Computed values

Task: estimate the DFT (r2SCAN) result for HfNiIrPt in Pmmm.
Answer: density of states at the Fermi energy 0.38 per eV per atom

Q: What does HSE06 + spin-orbit coupling give for CB electrons in strontium hydride bromide in P4/nmm?
A: The Seebeck coefficient α for a doping density of 1e+18/cm³ at 300 K is -412 uV/K, the Seebeck coefficient α for a doping density of 1e+19/cm³ at 300 K is -221 uV/K, the Seebeck coefficient α for a doping density of 1e+20/cm³ at 300 K is -73 uV/K and the Seebeck coefficient α for a doping density of 1e+21/cm³ at 300 K is -34 uV/K.

Task: estimate the DFT (r2SCAN) result for InAu3Sc2 in P-3m1.
Answer: density of states at the Fermi energy 0.53 per eV per atom

Q: What does DFT (r2SCAN) give for Zn3MgY in Cmcm?
A: The elastic shear modulus is 31.3 GPa, the modulus of elasticity is 81.0 GPa, the Poisson ratio (ν) is 0.29, the mass density is 5.32 g/cm3 and the bulk modulus (K) is 63.1 GPa.

Task: estimate the r2SCAN+rVV10 result for P6/mmm LaGa2(10-12) covered by Fm-3m ScSe(100).
Answer: work of separation W_sep 1.27 J/m2, d_min (film–substrate) 2.85 angstrom and contact potential difference -1.03 eV

Q: What does r2SCAN+rVV10 give for Nb2TaIn2S6 in R32?
A: The density of states at the Fermi energy is 0.26 per eV per atom.

Q: What does DD-RSH-CAM+SOC give for Zn2CdMg2Se5 in R3m?
A: The calculated E_gap is 2.7 eV.

Task: estimate the DFT (r2SCAN) result for a randomly substituted solid solution of (YxIn1−x)2O3 (x = 0.625) in Ia-3.
Answer: average Y–O bond length 2.27 angstrom and average In–O bond length 2.22 angstrom